compound & symmetry & system & theory & transition level above valence band (+3/+2) [eV] & transition level below conduction band (+3/+2) [eV] & transition level above valence band (+2/+1) [eV] & transition level below conduction band (+2/+1) [eV] & transition level above valence band (+1/-1) [eV] & transition level below conduction band (+1/-1) [eV] \\
\hline
monoclinic lanthanum orthovanadate (LaVO$_4$) & #14 & $\mathrm{Mg_{La}}$ defect & DD-RSH-CAM & 1.41 & 5.27 & 2.16 & 4.52 & 2.43 & 4.26 \\